DFT results

compound  space group  case  method  remark  result  experiment
L12 TaCo3  Pm-3m  -  r2SCAN  -  density 12.54 g/cm³; N(EF) 0.67 per eV per atom  density 12.25 g/cm³ (α, Cu3Au type, X-ray density, metastable phase, X-ray diffraction)
Cd3S2Se  Immm  under 0.5 GPa pressure  r2SCAN  -  lowest zone-center optical phonon frequency (negative if imaginary) 62.92 cm^-1  -
VIrSi  Pnma  -  r2SCAN  -  elastic stiffness C44 131 GPa; elastic stiffness C55 128 GPa; elastic stiffness C66 140 GPa  -
SrHgNiF6  P-31c  -  r2SCAN+U  -  electric field gradient Vzz at F -6.62 ×10²¹ V/m²; fluorine electric field gradient (EFG) asymmetry parameter 0.33  -
orthorhombic TaNi3 (001)/rhombohedral MgCN2 (01-12)  -  -  r2SCAN+rVV10  this method failed a lab check: work of separation  ideal work of separation (W_sep) 1.02 J m⁻²  -
Rb2S2  P-62m  valence-band holes  HSE06 + spin-orbit coupling  -  thermoelectric power (TEP) at 900 K with doping of 1e+18 per cubic centimetre 851 uV/K; thermoelectric power (TEP) at 900 K with doping of 1e+19 per cubic centimetre 653 uV/K; thermoelectric power (TEP) at 900 K with doping of 1e+20 per cubic centimetre 455 uV/K; thermoelectric power (TEP) at 900 K with doping of 1e+21 per cubic centimetre 257 uV/K  -
NaLiZrSe3  C2/m  +1.6% biaxial strain in the (001) plane, other dimensions held  DD-RSH-CAM  -  theoretical lowest direct band-gap energy E_dir 2.575 eV  -
Na3Bi3US8  R-3m  -  r2SCAN+rVV10  -  magnitude of the Bi quadrupole coupling constant 60.8 MHz; highest ν_NQR(Bi) 9.81 MHz  -
ScPd3In2  P-3m1  -  r2SCAN  -  elastic stiffness C11 201 GPa; elastic stiffness C12 108 GPa; elastic stiffness C13 88.3 GPa; elastic stiffness C33 220 GPa; elastic stiffness C44 31.5 GPa; elastic stiffness C14 21.5 GPa  -
LiNiPO4  Cmcm  -  r2SCAN+U  -  density 3.99 g/cm³; ΔE vs. competing phases -13 meV atom⁻¹  -
Mg4CdSSe4  Imm2  -  vdW-DF2  -  effective mass of electrons 0.19 m_0  -
HfHgGa2  P4/mmm  -  HSEsol  -  theoretical bandgap energy 0.00 eV  -
K2GaCl5  I4mm  -  r2SCAN  -  theoretical bandgap energy 4.08 eV  -
KCu4AsS4  P21  nitrogen on the sulfur site (NS), position 2a, x/a = 0.04, y/b = 0.44, z/c = 0.6  r2SCAN with HSE06 band edges  -  number of unpaired electrons in the 0 charge state 1; number of unpaired electrons in the -1 charge state 0.00  -
SrAgScSe3  Pnma  scandium-site vacancy (VSc), under the most favorable growth conditions for the defect  r2SCAN with HSE06 band edges  -  E_f(q = -3, EF = E_VBM) 2.83 eV  -
Mn2GaPo  P4/nmm  -  r2SCAN with spin-orbit coupling, self-consistent  -  K (self-consistent r2SCAN+SOC) -9.03 MJ/m³; magnetocrystalline anisotropy energy (MAE) per magnetic atom from self-consistent r²SCAN calculations -2.479 meV  -